Computed values

r2SCAN+D3(BJ) run on NbSn3Se7Te (P3m1, #156) finished: volume of the conventional unit cell (Z = 1) = 300.5 Å³
HSE06 run on Li2CaZrF8 (I-4m2, #119) finished: volume of the conventional unit cell = 304.6 Å³, number of atoms in the cell = 24
PET-OMat-S (machine-learned potential) run on cubic perovskite BiFeO3 finished: volume of the conventional unit cell = 61.05 Å³, number of formula units Z = 1
PBEsol run on Sn2SSe (P3m1, #156) finished: volume of the conventional unit cell (4 atoms) = 105.3 Å³, volume per atom = 26.32 Å³
rigid-ion Morse (force field) run on Ba4SiGeO8 (Pmn21, #31) finished: volume of the conventional unit cell = 476.5 Å³, number of atoms in the cell = 28, volume per atom = 17.02 Å³
r²SCAN run on Na2BaCuV2O8 (C2/c) finished: volume of the conventional unit cell = 746.5 Å³, number of atoms in the cell = 56
PBE run on GaAlSb2 (Cm) finished: volume of the conventional unit cell = 190.6 Å³, number of formula units Z = 2
r²SCAN run on Sm4Mn2FeB6 (R-3m, #166) finished: volume of the conventional unit cell (hexagonal axes) = 580.3 Å³, number of formula units Z = 3
HSE06+D3 run on TeO2 (P42/mbc) finished: volume of the conventional unit cell (Z = 8) = 388.3 Å³
r²SCAN run on SrSnS2 (R-3m, #166) finished: volume of the conventional unit cell (hexagonal axes) = 317.9 Å³, number of atoms in the cell = 12
rigid-ion Morse (force field) run on Zr2SiGeO8 (Pmmm) finished: volume of the conventional unit cell = 131.9 Å³, number of formula units Z = 1, volume per atom = 10.99 Å³
PBE+U run on CsIn2FeF10 (Pmma, #51) finished: volume of the conventional unit cell (28 atoms) = 438.8 Å³, volume per atom = 15.67 Å³
r²SCAN run on Th2S3-type Ti2O3 finished: volume of the conventional unit cell (Z = 4) = 179.8 Å³
PBEsol run on HfCoSi3 (Cmmm, #65) finished: volume of the conventional unit cell (Z = 4) = 289.3 Å³
Stillinger-Weber (force field) run on HgZn3TeSe3 (Cm) finished: volume of the conventional unit cell = 407.0 Å³, number of atoms in the cell = 16
r2SCAN+U run on Fe7Re(PO4)8 (Pm, #6) finished: volume of the conventional unit cell (48 atoms) = 553.9 Å³